First-principles data

θ-CuGa$_{2}$ was studied in r2SCAN+rVV10, where its compression modulus equals 100 GPa.
Within hybrid DFT (HSE06), a (010) slab of VInF$_{3}$ [C2/m] (film 8.0 angstroms in thickness) is found to have a theoretical bandgap energy of 0.16 eV.
Within DFT (r2SCAN), CaNi$_{2}$B [P6$_{2}$22] is found to have an imaginary dielectric function ε$_{2}$ (interband only) at 0.5 eV of 67, an imaginary dielectric function ε$_{2}$ (interband only) at 0.75 eV of 36, an imaginary dielectric function ε$_{2}$ (interband only) at 1 eV of 42, an imaginary dielectric function ε$_{2}$ (interband only) at 1.25 eV of 43, an imaginary dielectric function ε$_{2}$ (interband only) at 1.5 eV of 28 and an imaginary dielectric function ε$_{2}$ (interband only) at 2 eV of 18.
Within DFT (r2SCAN), MgHg$_{2}$S$_{3}$ [Cc] (under uniaxial strain of +3.6% in the [010] direction) is found to have a V/N of 25.0 Å^3/atom.
Within DFT (r2SCAN), CaMo2Ge2C [P4/mmm] is found to have a 3d-projected local density of states at the Fermi level per eV per calcium atom of 0.13, a 4d-projected local density of states at the Fermi level per eV per molybdenum atom of 0.91, a 4s-projected local density of states at the Fermi level per eV per germanium atom of 0.026, a 4p-projected local density of states at the Fermi level per eV per germanium atom of 0.21 and a 2p-projected local density of states at the Fermi level per eV per carbon atom of 0.15.
Sr$_{2}$RhPt$_{3}$Ge$_{4}$ [P-4m2] was studied in DFT (r2SCAN), where its V/N equals 19.4 Å^3/atom.
Rb$_{4}$Pu$_{3}$HfS$_{8}$ [R-3m] was studied in r2SCAN+rVV10, where its Hf-site V$_{zz}$ equals 0.47 ×10²¹ V/m², its EFG asymmetry (Hf) equals 0.00, its magnitude of the Hf quadrupole coupling constant equals 37.9 MHz and its highest NQR transition frequency for Hf equals 8.13 MHz.
A (001) slab of Co$_{21}$PdAl$_{17}$Te$_{2}$ [I4mm] (slab: large) was studied in DFT (r2SCAN), where its ΔE_F* (r2SCAN) equals 0.65 eV.
Within r2SCAN+rVV10, La$_{2}$YSb$_{3}$ [Immm] is found to have a density of states at the Fermi level of 0.094 per eV per atom.
MgCo$_{2}$V$_{2}$O$_{8}$ [Pm] was studied in r2SCAN+U, where its energy above hull (E$_{hull}$) equals 84 meV per atom and its calculated density equals 4.02 g/cm^3.
Within r2SCAN+U+rVV10, Li6TiI8 [R-3m] is found to have a magnetization M of 0.00 μ_B/atom.
Mg2SiGeSb4 [I-4] was studied in DFT-PBEsol, where its V/N equals 30.5 Å^3/atom.
Within DFT (r2SCAN), Ga(SO$_{4}$)F [P-1] is found to have a Ga 4s electron count per atom (filled states) of 0.5, a Ga 4s-band center vs. VBM (occupied states) of -7.98 eV, a Ga 4p electron count per atom (filled states) of 0.8, a Ga 4p-band center vs. VBM (occupied states) of -5.95 eV, a S 3p electron count per atom (filled states) of 1.2 and a S 3p-band center vs. VBM (occupied states) of -6.24 eV.
Within r2SCAN+rVV10, La$_{3}$MnGaSe$_{7}$ [P6$_{3}$] (temp. 600 K) is found to have a third-order force as a percentage of the second-order force for classical thermal displacements of 27, a four-phonon percentage of the total scattering rate of heat-carrying phonons of 11 and a coherence contribution to lattice thermal conductivity in percent of 34.
Y$_{3}$Bi$_{2}$Te [Immm] was studied in r2SCAN+rVV10, where its magnetization M equals 0.00 μ_B/atom.
Within r2SCAN+U, CrSb3(PO4)6 [R3] (at 300 K) is found to have a κ$_{ph}$ of 1.9 W m-1 K-1, an isotope-pure lattice thermal conductivity (LTC) of 1.9 W m-1 K-1, a lattice thermal conductivity including grain-boundary scattering (100 nm grains) of 1.6 W m-1 K-1, a phonon thermal diffusivity D$_{ph}$ of 0.95 mm²/s, a volumetric heat capacity at constant volume of 2.02 MJ/(m³ K) and a heat-capacity-weighted mean anharmonic linewidth relative to frequency (%) of 2.2.